Zr4Au3 in I4/mmm was studied in r2SCAN meta-GGA, where its DOS at EF with SOC equals 0.45 per eV per atom. Ni3Te2Se4 in C2/m was studied in r2SCAN meta-GGA, where its DOS at EF with SOC equals 0.35 per eV per atom. Within r2SCAN meta-GGA, intermetallic Y2RuIr in P4/mmm is found to have a DOS at EF with SOC of 0.44 per eV per atom and an atomization energy per atom with SOC of 5.76 eV atom⁻¹. SnCu2Se2S in Cmc21 was studied in r2SCAN meta-GGA, where its DOS at EF with SOC equals 0.004 per eV per atom. Within r2SCAN meta-GGA, gadolinium platinum silicide (GdPt2Si2) in P4/nmm is found to have a DOS at EF with SOC of 0.45 per eV per atom. La8IrPt5 in I-4 was studied in r2SCAN meta-GGA, where its DOS at EF with SOC equals 0.94 per eV per atom and its atomization energy per atom with SOC equals 5.53 eV atom⁻¹. Ca5GaBi6 in C2/m was studied in r²SCAN+rVV10, where its DOS at EF with SOC equals 0.41 per eV per atom. Within r2SCAN meta-GGA, intermetallic MnNi4Pt4 in I4/mmm is found to have a DOS at EF with SOC of 0.79 per eV per atom and an atomization energy per atom with SOC of 4.90 eV atom⁻¹. Within r2SCAN meta-GGA, intermetallic Ca6Pt2In in Immm is found to have a DOS at EF with SOC of 0.61 per eV per atom. Within r²SCAN+U, copper tantalum fluoride (Cu2TaF8) in P-3m1 is found to have a DOS at EF with SOC of 0.14 per eV per atom. Y2PtSe in R-3m was studied in r2SCAN meta-GGA, where its DOS at EF with SOC equals 0.57 per eV per atom. Within r²SCAN+rVV10, La2Ba2Sb2O in I4/mmm is found to have a DOS at EF with SOC of 0.68 per eV per atom. NiIrCu2 in C2/m was studied in r2SCAN meta-GGA, where its DOS at EF with SOC equals 0.74 per eV per atom and its atomization energy per atom with SOC equals 4.64 eV atom⁻¹. TaCu4Au5 in P4/mmm was studied in r2SCAN meta-GGA, where its DOS at EF with SOC equals 0.37 per eV per atom. Within r2SCAN meta-GGA, bismuth thorium nitride (BiTh2N2) in I4/mmm is found to have a DOS at EF with SOC of 0.18 per eV per atom. Pd4Ag3Sn in I4/mmm was studied in r2SCAN meta-GGA, where its DOS at EF with SOC equals 0.29 per eV per atom.